Simulation summary

Sc2CrFeSi2C [#8]
functional: DFT-r2SCAN
occupation n_3d per Sc atom: 1.9
DOS-weighted average of E − E_F over occupied Sc 3d states: -2.35 eV
occupation n_3d per Cr atom: 5.2
DOS-weighted average of E − E_F over occupied Cr 3d states: -2.20 eV
occupation n_3d per Fe atom: 6.8
DOS-weighted average of E − E_F over occupied Fe 3d states: -2.49 eV

BiSnSbO6 [#163], V_{O}
functional: DFT-HSE06
remark: further charges may be stable
trap level E_t − E_v (2+/0): 1.69 eV
trap depth E_c − E_t (2+/0): 1.75 eV
trap level E_t − E_v (0/2-): 3.07 eV
trap depth E_c − E_t (0/2-): 0.37 eV

TiCuAl2 [#123]
functional: DFT-PBEsol
formation enthalpy: -0.3 eV per atom

ordered Mg2.5Zn0.5N2 [#59], H_{i}
functional: r2SCAN, against HSE06's band edges
H⁺ interstitial formation energy at the valence band edge: -1.00 eV

ScPdAgAu [#119]
functional: DFT-r2SCAN
Fermi-level DOS including spin-orbit effects: 0.40 per eV per atom

amorphous Ta64Al19Hf17 oxide
functional: r2SCAN with HSE06's shift
remark: a learned potential made the glass
calculated band gap energy by the Tauc method: 4.810 eV
refractive index (633 nm): 2.022

ordered AgCl0.5Br0.5 [#122], (110) facet, 10.6 Å thick layer
functional: DFT (LDA)
remark: doubtful: it includes the strain energy of another functional's geometry
surface energy γ: 0.1 J/m²

NH4ZnBr3 [P1]
functional: r2SCAN+rVV10
calculated E_g (direct): 3.94 eV

HfNi5Sb [P4/mmm]
functional: DFT-r2SCAN
average Bader volume per Hf atom: 12.0 Å3
average Bader volume per Ni atom: 13.1 Å3
average Bader volume per Sb atom: 20.7 Å3

Ba2TaN3 [#15], (001) facet, terminated by N over Ba, from the bulk band edges
functional: DFT-HSE06
valence band maximum below the vacuum level: 4.4 eV

MgMnGa4Se8 [#5], evaluated at temperature T = 300 K
functional: r2SCAN+rVV10
a-axis phonon thermal conductivity κ_ph: 5.2 W/mK
b-axis lattice thermal conductivity: 7.7 W/mK
κ_lat (c axis): 4.9 W/mK

Co2IrBi [#11], ISPIN = 1
functional: r2SCAN+rVV10
formation enthalpy: 0.5 eV per atom

K2ZnSnSe4 [#125], window: 150 450
functional: DFT-HSE06
Raman shift of the strongest line from 150 to 450 cm⁻¹ calculated with HSE06: 198 1/cm
HSE06 differential Raman cross section per unit volume of the most intense peak between 150 and 450 cm⁻¹: 2265.5 10⁻⁹ per cm and steradian
total Raman scattering efficiency in the 150–450 cm⁻¹ range (HSE06, LO modes excluded): 3422.4 10⁻⁹ per cm and steradian
integrated intensity of the strongest Raman peak between 150 and 450 cm⁻¹ relative to the whole spectrum (HSE06): 54 %
frequency of the highest optical mode at Γ calculated with the HSE06 hybrid functional, neglecting LO–TO splitting: 259 1/cm

permingeatite (Cu3SbSe4)
functional: PET-OMAD-S (machine-learned potential)
lowest Γ-point phonon frequency excluding acoustic modes (imaginary reported as negative): 56.23 1/cm

PbSi5 [#12], (001) plane strained biaxially by +1.2%
functional: DFT-r2SCAN
strain energy per atom: 3.568 meV/atom
⟨σ_∥⟩ (tension positive): 2.048 GPa

Pm-3m BaSnO3(110) on Cmcm Sr2Ta2O7(010)
functional: r2SCAN+rVV10
work of separation: 1.12 J/m²
minimum interfacial distance: 2.38 angstrom
interfacial dipole shift: 0.249 eV